First-principles data

crystal  symmetry  theory  remark  magnetic moment per formula unit [μB]
Ti4AlC2  #63  DFT-r2SCAN  -  0.00
CrF4  #92  DFT-r2SCAN  -  2.0
CuSn2  #225  DFT-PBEsol  -  0.00
Cd6MnO8  #225  DFT-r2SCAN  -  0.00
TcRu2  P63/mmc  DFT-r2SCAN  -  0.00
Cu3Al20Sb21  P3  HSEsol  -  0.00
PuIBr  #12  r²SCAN+rVV10  -  6.0
PbAcI  P-3m1  vdW-DF-cx  -  0.00
SrPr3IrP3  #166  DFT-PBEsol  4f moments left out  0.00
HfFeAl  Cmcm  DFT-r2SCAN  -  1.4
Ca2VSeO6  #87  PBE+U  -  0.00
Hf2Zr2S3  #164  DFT-r2SCAN  -  0.00
LiRu7N2  #160  DFT-r2SCAN  -  0.00
B2 FeAl  -  r²SCAN+SOC  other calculations of this phase find no net moment  0.78
Ta4CN3  #221  DFT-r2SCAN  -  0.00
Hf3B4  #71  r²SCAN+rVV10  -  0.00